DFT results

[DFT-r2SCAN] intermetallic Zr8Ir (space group No. 139): unit cell volume (18 atoms) = 389.2 Å³